crystal & symmetry & system & functional & result & measured \\
\hline
In$_{2}$Al$_{3}$Sb$_{5}$ & I$\bar{4}$m2, #119 & - & r2SCAN & lowest q = 0 optical phonon frequency ν$_{opt}$ (minus sign if imaginary) 39.19 cm^-1; orientation-averaged linear thermal expansion coefficient α$_{L}$(300 K) 4.410 10⁻⁶/K; heat-capacity-weighted average of the mode Grüneisen parameters at 300 K 0.547; C$_{p}$ at 300 K 233.8 J/(mol K); S_298.15 374.6 J/(mol K) & - \\
Ti$_{2}$TaN$_{3}$ & I4/mmm, #139 & - & r2SCAN & lowest q = 0 optical phonon frequency ν$_{opt}$ (minus sign if imaginary) 110.0 cm^-1; orientation-averaged linear thermal expansion coefficient α$_{L}$(300 K) 7.587 10⁻⁶/K; heat-capacity-weighted average of the mode Grüneisen parameters at 300 K 2.185; C$_{p}$ at 300 K 118.56 J/(mol K); S_298.15 121.86 J/(mol K) & - \\
LiCdBi & F$\bar{4}$3m, #216 & - & PBEsol & lowest q = 0 optical phonon frequency ν$_{opt}$ (minus sign if imaginary) 112.4 cm^-1; orientation-averaged linear thermal expansion coefficient α$_{L}$(300 K) 16.07 10⁻⁶/K; heat-capacity-weighted average of the mode Grüneisen parameters at 300 K 1.193; C$_{p}$ at 300 K 73.08 J/(mol K); S_298.15 131.10 J/(mol K) & - \\
Cd$_{2}$AgInS$_{4}$ & Cm, #8 & - & PET-OMAD-S (machine-learned potential) & lowest q = 0 optical phonon frequency ν$_{opt}$ (minus sign if imaginary) 32.75 cm^-1; orientation-averaged linear thermal expansion coefficient α$_{L}$(300 K) 3.699 10⁻⁶/K; heat-capacity-weighted average of the mode Grüneisen parameters at 300 K 0.405; C$_{p}$ at 300 K 185.60 J/(mol K); S_298.15 299.92 J/(mol K) & - \\
PdTeO$_{4}$ & C2/c, #15 & - & PBEsol & lowest q = 0 optical phonon frequency ν$_{opt}$ (minus sign if imaginary) 100.5 cm^-1; orientation-averaged linear thermal expansion coefficient α$_{L}$(300 K) 6.434 10⁻⁶/K; heat-capacity-weighted average of the mode Grüneisen parameters at 300 K 0.260; C$_{p}$ at 300 K 114.42 J/(mol K); S_298.15 124.50 J/(mol K) & - \\
Al$_{2}$CS & I$\bar{4}$2d, #122 & - & PBEsol & lowest q = 0 optical phonon frequency ν$_{opt}$ (minus sign if imaginary) 183.4 cm^-1; mean high-frequency relative permittivity 6.703; orientation-averaged linear thermal expansion coefficient α$_{L}$(300 K) 4.397 10⁻⁶/K; heat-capacity-weighted average of the mode Grüneisen parameters at 300 K 0.767; C$_{p}$ at 300 K 73.76 J/(mol K); S_298.15 66.44 J/(mol K) & - \\
Ti$_{3}$NbN$_{4}$ & Pm$\bar{3}$m, #221 & - & r2SCAN & lowest q = 0 optical phonon frequency ν$_{opt}$ (minus sign if imaginary) 188.2 cm^-1; orientation-averaged linear thermal expansion coefficient α$_{L}$(300 K) 7.284 10⁻⁶/K; heat-capacity-weighted average of the mode Grüneisen parameters at 300 K 2.041; C$_{p}$ at 300 K 156.00 J/(mol K); S_298.15 145.84 J/(mol K) & - \\
CaHfN2 & R-3m & - & PBEsol & lowest q = 0 optical phonon frequency ν$_{opt}$ (minus sign if imaginary) 140.7 cm^-1; orientation-averaged linear thermal expansion coefficient α$_{L}$(300 K) 8.167 10⁻⁶/K; linear thermal expansion coefficient perpendicular to the c axis at 300 K 8.045 10⁻⁶/K; CTE ∥ c at 300 K 8.412 10⁻⁶/K; heat-capacity-weighted average of the mode Grüneisen parameters at 300 K 1.737; C$_{p}$ at 300 K 80.00 J/(mol K) & - \\
SrGa$_{2}$P$_{2}$ & P6$_{3}$/mmc, #194 & - & r2SCAN & lowest q = 0 optical phonon frequency ν$_{opt}$ (minus sign if imaginary) 58.26 cm^-1; orientation-averaged linear thermal expansion coefficient α$_{L}$(300 K) 9.726 10⁻⁶/K; linear thermal expansion coefficient perpendicular to the c axis at 300 K 9.204 10⁻⁶/K; CTE ∥ c at 300 K 10.77 10⁻⁶/K; heat-capacity-weighted average of the mode Grüneisen parameters at 300 K 1.156; C$_{p}$ at 300 K 115.45 J/(mol K) & - \\
pyrite-type RuS$_{2}$ & - & 9 GPa & r2SCAN & lowest q = 0 optical phonon frequency ν$_{opt}$ (minus sign if imaginary) 186.9 cm^-1; orientation-averaged linear thermal expansion coefficient α$_{L}$(300 K) 4.986 10⁻⁶/K; heat-capacity-weighted average of the mode Grüneisen parameters at 300 K 1.438; C$_{p}$ at 300 K 60.87 J/(mol K); S_298.15 52.74 J/(mol K) & RuS2 (pyrite type, Pa-3) at ambient pressure: heat capacity = 62.2 J/(mol K) (298 K), standard entropy = 54.4 J/(mol K) (298 K) \\
IrRh & R-3m & - & PET-OMAD-S (machine-learned potential) & lowest q = 0 optical phonon frequency ν$_{opt}$ (minus sign if imaginary) 140.5 cm^-1; orientation-averaged linear thermal expansion coefficient α$_{L}$(300 K) 6.721 10⁻⁶/K; linear thermal expansion coefficient perpendicular to the c axis at 300 K 6.425 10⁻⁶/K; CTE ∥ c at 300 K 7.312 10⁻⁶/K; heat-capacity-weighted average of the mode Grüneisen parameters at 300 K 2.374; C$_{p}$ at 300 K 47.90 J/(mol K) & - \\
RhPtSi & F-43m & - & PBEsol & lowest q = 0 optical phonon frequency ν$_{opt}$ (minus sign if imaginary) 213.0 cm^-1; orientation-averaged linear thermal expansion coefficient α$_{L}$(300 K) 6.875 10⁻⁶/K; heat-capacity-weighted average of the mode Grüneisen parameters at 300 K 1.905; C$_{p}$ at 300 K 68.40 J/(mol K); S_298.15 84.54 J/(mol K) & - \\